| formula | space group | system | method | result |
|---|---|---|---|---|
| feldspar-type SrGa₂Si₂O₈ | - | substitutional Cr on the Ga site, 8f (0.13, 0.07, 0.88) | r²SCAN with HSE06 band edges | zero phonon line (hole capture at charge 0) 3.26 eV; relaxation energy (hole capture at charge 0) 1.55 eV; mean phonon energy (hole capture at charge 0) 80 meV; classical barrier to nonradiative capture (hole capture at charge 0) 0.47 eV; emission peak if radiative (hole capture at charge 0) 1.71 eV; emission width at 300 K (hole capture at charge 0) 0.87 eV |
| hexagonal Na₃La₉O₃(BO₃)₈ | P-62m, no. 189 | T/K = 300 | DFT-r2SCAN | lattice thermal conductivity (a) 2.2 W/(m K); lattice thermal conductivity (b) 2.2 W/(m K); lattice thermal conductivity (c) 2.0 W/(m K) |
| tetragonal PaGeSe | I4/mmm, no. 139 | - | DFT-HSE06 | sizes of the largest moments within atomic spheres (Pa) 0.89 μB |
| B2 PdAl | Pm-3m, no. 221 | +0.5% axial strain in the [111] direction | DFT-PBEsol | volume 14 Å³/atom |